r2SCAN+U+rVV10 shifted to the HSE06 gap predicts that PbMn2Br6 (lead manganese bromide) in C2/m, No. 12 has a direct-transition absorption onset at α = 1 × 10⁴ cm⁻¹ of 4.25 eV, a calculated E_onset − Eg of 0.53 eV, a direct-transition absorption onset at α = 10 × 10⁴ cm⁻¹ of 4.60 eV, a linear absorption coefficient (direct transitions, 589 nm) of 0.00 per μm and an ideal solar cell efficiency for a 0.5 μm thick absorber with direct absorption only of 0.0 %. r2SCAN shifted to the HSE06 gap gives La(SeO3)F in P2_1/m, No. 11 a direct-transition absorption onset at α = 1 × 10⁴ cm⁻¹ of 5.81 eV, a calculated E_onset − Eg of 0.12 eV, a direct-transition absorption onset at α = 10 × 10⁴ cm⁻¹ of 6.34 eV, a linear absorption coefficient (direct transitions, 589 nm) of 0.00 per μm and an ideal solar cell efficiency for a 0.5 μm thick absorber with direct absorption only of 0.0 %. r2SCAN+rVV10 shifted to the HSE06 gap gives KMgIrCl6 (potassium magnesium iridium chloride) in P-31c, No. 163 a direct-transition absorption onset at α = 1 × 10⁴ cm⁻¹ of 3.93 eV, a calculated E_onset − Eg of 0.03 eV, a direct-transition absorption onset at α = 10 × 10⁴ cm⁻¹ of 4.04 eV, a linear absorption coefficient (direct transitions, 589 nm) of 0.00 per μm and an ideal solar cell efficiency for a 0.5 μm thick absorber with direct absorption only of 0.1 %. r2SCAN shifted to the HSE06 gap predicts that CsLi2(SH)3 in P2_1/m, No. 11 has a direct-transition absorption onset at α = 1 × 10⁴ cm⁻¹ of 4.96 eV, a calculated E_onset − Eg of 0.14 eV, a direct-transition absorption onset at α = 10 × 10⁴ cm⁻¹ of 5.56 eV, a linear absorption coefficient (direct transitions, 589 nm) of 0.00 per μm and an ideal solar cell efficiency for a 0.5 μm thick absorber with direct absorption only of 0.0 %. r2SCAN shifted to the HSE06 gap predicts that BiZn2O2(PO4) in Pnma, No. 62 has a direct-transition absorption onset at α = 1 × 10⁴ cm⁻¹ of 4.71 eV, a calculated E_onset − Eg of 0.16 eV, a direct-transition absorption onset at α = 10 × 10⁴ cm⁻¹ of 5.93 eV, a linear absorption coefficient (direct transitions, 589 nm) of 0.00 per μm and an ideal solar cell efficiency for a 0.5 μm thick absorber with direct absorption only of 0.0 %. r2SCAN shifted to the HSE06 gap predicts that KTlF4 in P31 has a direct-transition absorption onset at α = 1 × 10⁴ cm⁻¹ of 4.72 eV, a calculated E_onset − Eg of 0.36 eV, a direct-transition absorption onset at α = 10 × 10⁴ cm⁻¹ of 5.19 eV, a linear absorption coefficient (direct transitions, 589 nm) of 0.00 per μm and an ideal solar cell efficiency for a 0.5 μm thick absorber with direct absorption only of 0.0 %. r2SCAN+rVV10 shifted to the HSE06 gap predicts that C16H16BrNO5 in P21 has a direct-transition absorption onset at α = 1 × 10⁴ cm⁻¹ of 4.27 eV, a calculated E_onset − Eg of 0.07 eV, a direct-transition absorption onset at α = 10 × 10⁴ cm⁻¹ of 4.27 eV, a linear absorption coefficient (direct transitions, 589 nm) of 0.00 per μm and an ideal solar cell efficiency for a 0.5 μm thick absorber with direct absorption only of 0.0 %. r2SCAN shifted to the HSE06 gap predicts that NaSc2F7 (sodium scandium fluoride) in Cmmm, No. 65 has a direct-transition absorption onset at α = 1 × 10⁴ cm⁻¹ of 9.11 eV, a calculated E_onset − Eg of 0.73 eV, a direct-transition absorption onset at α = 10 × 10⁴ cm⁻¹ of 9.24 eV, a linear absorption coefficient (direct transitions, 589 nm) of 0.00 per μm and an ideal solar cell efficiency for a 0.5 μm thick absorber with direct absorption only of 0.0 %. r2SCAN shifted to the HSE06 gap gives Cs3BiF6 (cesium bismuth fluoride) in P2_1/c, No. 14 a direct-transition absorption onset at α = 1 × 10⁴ cm⁻¹ of 6.37 eV, a calculated E_onset − Eg of 0.05 eV, a direct-transition absorption onset at α = 10 × 10⁴ cm⁻¹ of 6.40 eV, a linear absorption coefficient (direct transitions, 589 nm) of 0.00 per μm and an ideal solar cell efficiency for a 0.5 μm thick absorber with direct absorption only of 0.0 %. r2SCAN+rVV10 shifted to the HSE06 gap predicts that C12H8Br2S in Pc, No. 7 has a direct-transition absorption onset at α = 1 × 10⁴ cm⁻¹ of 3.10 eV, a calculated E_onset − Eg of 0.02 eV, a direct-transition absorption onset at α = 10 × 10⁴ cm⁻¹ of 3.12 eV, a linear absorption coefficient (direct transitions, 589 nm) of 0.00 per μm and an ideal solar cell efficiency for a 0.5 μm thick absorber with direct absorption only of 3.5 %. r2SCAN+rVV10 shifted to the HSE06 gap predicts that C6H5F in P4_32_12, No. 96 has a direct-transition absorption onset at α = 1 × 10⁴ cm⁻¹ of 5.39 eV, a calculated E_onset − Eg of 0.04 eV, a direct-transition absorption onset at α = 10 × 10⁴ cm⁻¹ of 5.41 eV, a linear absorption coefficient (direct transitions, 589 nm) of 0.00 per μm and an ideal solar cell efficiency for a 0.5 μm thick absorber with direct absorption only of 0.0 %. r2SCAN+U shifted to the HSE06 gap predicts that CaCoF5 (calcium cobalt fluoride) in C2/c, No. 15 has a direct-transition absorption onset at α = 1 × 10⁴ cm⁻¹ of 4.90 eV, a calculated E_onset − Eg of 0.53 eV, a direct-transition absorption onset at α = 10 × 10⁴ cm⁻¹ of 5.40 eV, a linear absorption coefficient (direct transitions, 589 nm) of 0.00 per μm and an ideal solar cell efficiency for a 0.5 μm thick absorber with direct absorption only of 0.0 %. r2SCAN shifted to the HSE06 gap + spin-orbit coupling predicts that Rb2HfI2Cl4 in I4/mmm, No. 139 has a direct-transition absorption onset at α = 1 × 10⁴ cm⁻¹ of 3.88 eV, a calculated E_onset − Eg of 0.12 eV, a direct-transition absorption onset at α = 10 × 10⁴ cm⁻¹ of 4.12 eV, a linear absorption coefficient (direct transitions, 589 nm) of 0.00 per μm and an ideal solar cell efficiency for a 0.5 μm thick absorber with direct absorption only of 0.2 %. r2SCAN+U shifted to the HSE06 gap predicts that FePa(PO4)2 in P-1, No. 2 has a direct-transition absorption onset at α = 1 × 10⁴ cm⁻¹ of 3.77 eV, a calculated E_onset − Eg of 0.82 eV, a direct-transition absorption onset at α = 10 × 10⁴ cm⁻¹ of 3.82 eV, a linear absorption coefficient (direct transitions, 589 nm) of 0.00 per μm and an ideal solar cell efficiency for a 0.5 μm thick absorber with direct absorption only of 0.8 %. r2SCAN shifted to the HSE06 gap predicts that Li3Ca2PaS6 (lithium calcium protactinium sulfide) in C2/m, No. 12 has a direct-transition absorption onset at α = 1 × 10⁴ cm⁻¹ of 3.46 eV, a calculated E_onset − Eg of 0.07 eV, a direct-transition absorption onset at α = 10 × 10⁴ cm⁻¹ of 3.79 eV, a linear absorption coefficient (direct transitions, 589 nm) of 0.00 per μm and an ideal solar cell efficiency for a 0.5 μm thick absorber with direct absorption only of 1.4 %. r2SCAN shifted to the HSE06 gap + spin-orbit coupling gives FrRbAt2 in R-3m, No. 166 a direct-transition absorption onset at α = 1 × 10⁴ cm⁻¹ of 3.02 eV, a calculated E_onset − Eg of 0.02 eV, a direct-transition absorption onset at α = 10 × 10⁴ cm⁻¹ of 4.13 eV, a linear absorption coefficient (direct transitions, 589 nm) of 0.00 per μm and an ideal solar cell efficiency for a 0.5 μm thick absorber with direct absorption only of 4.2 %. r2SCAN+rVV10 shifted to the HSE06 gap predicts that C13H11N7O3 in P2/c, No. 13 has a direct-transition absorption onset at α = 1 × 10⁴ cm⁻¹ of 3.23 eV, a calculated E_onset − Eg of 0.03 eV, a direct-transition absorption onset at α = 10 × 10⁴ cm⁻¹ of 3.91 eV, a linear absorption coefficient (direct transitions, 589 nm) of 0.00 per μm and an ideal solar cell efficiency for a 0.5 μm thick absorber with direct absorption only of 1.8 %. r2SCAN+U shifted to the HSE06 gap predicts that weberite-type Na2NiGaF7 has a direct-transition absorption onset at α = 1 × 10⁴ cm⁻¹ of 6.44 eV, a calculated E_onset − Eg of 0.52 eV, a direct-transition absorption onset at α = 10 × 10⁴ cm⁻¹ of 8.25 eV, a linear absorption coefficient (direct transitions, 589 nm) of 0.00 per μm and an ideal solar cell efficiency for a 0.5 μm thick absorber with direct absorption only of 0.0 %. r2SCAN shifted to the HSE06 gap gives monoclinic CsHSO4 a direct-transition absorption onset at α = 1 × 10⁴ cm⁻¹ of 8.71 eV, a calculated E_onset − Eg of 1.37 eV, a direct-transition absorption onset at α = 10 × 10⁴ cm⁻¹ of 9.30 eV, a linear absorption coefficient (direct transitions, 589 nm) of 0.00 per μm and an ideal solar cell efficiency for a 0.5 μm thick absorber with direct absorption only of 0.0 %. r2SCAN+rVV10 shifted to the HSE06 gap gives C13H18F3NO4 in P21 a direct-transition absorption onset at α = 1 × 10⁴ cm⁻¹ of 5.39 eV, a calculated E_onset − Eg of 0.02 eV, a direct-transition absorption onset at α = 10 × 10⁴ cm⁻¹ of 5.51 eV, a linear absorption coefficient (direct transitions, 589 nm) of 0.00 per μm and an ideal solar cell efficiency for a 0.5 μm thick absorber with direct absorption only of 0.0 %. r2SCAN+rVV10 shifted to the HSE06 gap gives C12H14Br2N2PdS in P-1, No. 2 a direct-transition absorption onset at α = 1 × 10⁴ cm⁻¹ of 3.75 eV, a calculated E_onset − Eg of 0.11 eV, a linear absorption coefficient (direct transitions, 589 nm) of 0.00 per μm and an ideal solar cell efficiency for a 0.5 μm thick absorber with direct absorption only of 0.4 %. r2SCAN+rVV10 shifted to the HSE06 gap predicts that Cs2RbMgI5 in Immm has a direct-transition absorption onset at α = 1 × 10⁴ cm⁻¹ of 4.24 eV, a calculated E_onset − Eg of 0.20 eV, a direct-transition absorption onset at α = 10 × 10⁴ cm⁻¹ of 5.02 eV, a linear absorption coefficient (direct transitions, 589 nm) of 0.00 per μm and an ideal solar cell efficiency for a 0.5 μm thick absorber with direct absorption only of 0.0 %. r2SCAN+rVV10 shifted to the HSE06 gap gives RbPbNbS4 in P21/m a direct-transition absorption onset at α = 1 × 10⁴ cm⁻¹ of 3.12 eV, a calculated E_onset − Eg of 0.18 eV, a direct-transition absorption onset at α = 10 × 10⁴ cm⁻¹ of 3.26 eV, a linear absorption coefficient (direct transitions, 589 nm) of 0.00 per μm and an ideal solar cell efficiency for a 0.5 μm thick absorber with direct absorption only of 3.0 %. r2SCAN+U shifted to the HSE06 gap predicts that NaFeW2O8 (sodium iron tungsten oxide) in P2/c, No. 13 has a direct-transition absorption onset at α = 1 × 10⁴ cm⁻¹ of 3.89 eV, a calculated E_onset − Eg of 0.19 eV, a direct-transition absorption onset at α = 10 × 10⁴ cm⁻¹ of 4.24 eV, a linear absorption coefficient (direct transitions, 589 nm) of 0.00 per μm and an ideal solar cell efficiency for a 0.5 μm thick absorber with direct absorption only of 0.2 %.